When MgK<sub>2</sub>H<sub>4</sub> (I4/mmm, #139) is calculated with r2SCAN, the mean phonon frequency (K) is 123 cm-1, the mean phonon frequency (Mg) is 242 cm-1 and the mean phonon frequency (H) is 813 cm-1.
We ran r2SCAN on BaAu<sub>2</sub>S<sub>4</sub>O<sub>16</sub> (C2/m, #12) and found that its mean phonon frequency (Ba) is 96 cm-1, its mean phonon frequency (Au) is 146 cm-1, its mean phonon frequency (S) is 664 cm-1 and its mean phonon frequency (O) is 518 cm-1.
When MgXe<sub>2</sub>F<sub>16</sub>As<sub>2</sub> (Pbam, #55) is calculated with r2SCAN+rVV10, the mean phonon frequency (Mg) is 324 cm-1, the mean phonon frequency (As) is 348 cm-1, the mean phonon frequency (Xe) is 111 cm-1 and the mean phonon frequency (F) is 331 cm-1.
When AuCaAs (P6<sub>3</sub>/mmc, #194) is calculated with r2SCAN, the mean phonon frequency is 122 cm-1, the Debye temperature of the mean phonon frequency is 233 K, the widest phonon gap is 25 cm-1, the zero point energy is 22.6 meV/atom and the isochoric specific heat at 298 K is 0.232 J/(g K).
We ran r2SCAN+U on Fe<sub>2</sub>La<sub>3</sub>O<sub>10</sub> (C2/m, #12) and found that its mean phonon frequency (La) is 111 cm-1, its mean phonon frequency (Fe) is 298 cm-1 and its mean phonon frequency (O) is 385 cm-1.
When Cd<sub>2</sub>PCl<sub>2</sub> (P2<sub>1</sub>/c, #14) is calculated with r2SCAN, the mean phonon frequency (Cd) is 90 cm-1, the mean phonon frequency (P) is 313 cm-1 and the mean phonon frequency (Cl) is 148 cm-1.